DFT results

compound	space group	method	result
SrNiIrO$_6$	P312	r²SCAN+U	volume of the unit cell (9 atoms) 117.8 Å³
Fe2SiO5	I41/amd	r2SCAN	volume of the unit cell 359.7 Å³; number of formula units Z 4
Y$_2$ZrInN	P4/mmm	r2SCAN	volume of the unit cell 104.8 Å³; number of atoms in the cell 5; volume per atom 20.95 Å³
CaCdF$_4$	P4/mmm	PBE	volume of the unit cell (Z = 1) 83.12 Å³
Li$_2$AgIn	F$\bar{4}$3m	MACE-MPA-0 (machine-learned potential)	volume of the unit cell (Z = 4) 289.7 Å³
La$_4$Pt$_4$Sb$_3$As	Imm2	r2SCAN	volume of the unit cell 595.5 Å³; number of atoms in the cell 24
Zr$_2$C	P$\bar{3}$m1	HSEsol	volume of the unit cell (Z = 1) 50.91 Å³
SrCuSeF	P4/nmm	r2SCAN	volume of the unit cell 145.4 Å³; number of atoms in the cell 8
NbCr$_2$	I4$_1$/amd	MS-PBEl	volume of the unit cell 163.2 Å³; number of formula units Z 4
ScAlN$_2$	R$\bar{3}$m	PET-OMAD-S (machine-learned potential)	volume of the unit cell (hexagonal axes, 12 atoms) 116.8 Å³; volume per atom 9.729 Å³
LiNi$_2$TeO$_6$	P1	r2SCAN	volume of the unit cell 100.3 Å³; number of atoms in the cell 10
Li$_9$CuIn$_4$F$_{24}$	R$\bar{3}$	HSE06+D3	volume of the unit cell (hexagonal axes, Z = 3) 1277 Å³